Simulation summary

Bi2CaO6 (P42/mnm, #136) / hybrid DFT (HSE06) / calculated minimum vertical gap between the valence and conduction bands: 0.94 eV / calculated Eg (with SOC): 0.99 eV